Crystal & Space group & Functional & Remark & Result \\
\hline
TaNS & C2/m & PBEsol & doubtful: it relaxed to a cell whose proportions differ from the given one's by over 8% & volume of the conventional unit cell 449.6 Å³; number of formula units Z 8 \\
Tl$_2$Sr$_3$O$_4$ & P$\bar{3}$m1 & r²SCAN+rVV10 & - & conventional cell volume (9 atoms) 170.5 Å³ \\
Pd2Co2Ni2SiGe2 & Pm & PBEsol & - & unit cell volume (9 atoms) 111.7 Å³; volume per atom 12.41 Å³ \\
Ca$_4$S$_3$Se & P4/mmm & PET-OMat-S (machine-learned potential) & - & conventional cell volume 193.5 Å³; number of formula units Z 1; volume per atom 24.19 Å³ \\
Cs$_4$AuBr$_3$ & Cmmm & vdW-DF-cx & - & unit cell volume 740.9 Å³; number of atoms in the cell 16; volume per atom 46.31 Å³ \\
C$_{20}$H$_{16}$O$_2$ & P$\bar{1}$ & r²SCAN+rVV10 & - & unit cell volume 675.6 Å³; number of atoms in the cell 76 \\
zinc-blende cadmium sulphide & - & PBE & - & unit cell volume 208.8 Å³; number of atoms in the cell 8 \\
HfMo$_2$N$_3$ & P$\bar{6}$m2 & PBE & - & conventional cell volume (12 atoms) 128.4 Å³; volume per atom 10.70 Å³ \\
Zr$_2$Ni$_9$Sb & P4/mmm & r²SCAN & - & cell volume (12 atoms) 152.9 Å³; volume per atom 12.74 Å³ \\
Cd2GeSiP4 & I-4 & r²SCAN & - & conventional cell volume 349.5 Å³; number of atoms in the cell 16; volume per atom 21.84 Å³ \\
Co3Mn & P-6m2 & r²SCAN+rVV10 & doubtful & unit-cell volume 45.64 Å³; number of atoms in the cell 4 \\
FeNiB$_2$ & P2$_1$/c & PBEsol & - & unit cell volume 123.2 Å³; number of formula units Z 4 \\
CrZrHfN$_3$ & I4mm & SCAN & - & conventional cell volume (Z = 2) 132.7 Å³ \\
ZnCo & Pm$\bar{3}$m & LDA & - & volume of the conventional unit cell (Z = 1) 21.89 Å³ \\
PbGa2 & I4/mmm & r²SCAN+SOC & doubtful: it relaxed to a cell whose proportions differ from the given one's by over 8% & cell volume 137.1 Å³; number of formula units Z 2 \\
Sr2EuMoO6 & P21/c & r²SCAN & - & cell volume V 287.2 Å³; number of formula units Z 2; volume per atom 14.36 Å³ \\